Formula	Symmetry	Case	Theory	Average surface stress (fxx + fyy)/2 (positive in tension) [N/m]
B2 thorium monotelluride	-	(100) face, outermost layer half a layer of Te, subsurface Th	r²SCAN+rVV10	2.2
Yb2GeSe4	P21/m	(10-2) surface, ending in Se over half a plane of Yb, half a plane of Yb, Se and Ge	r²SCAN+rVV10	1.3
PdTe5	P2/m	(001) face, outermost layer half a layer of Te, subsurface Te and Te	r²SCAN+rVV10	0.1
TbRhIn	P-62m	(10-10) face, outermost layer Tb, subsurface Rh	r2SCAN	0.8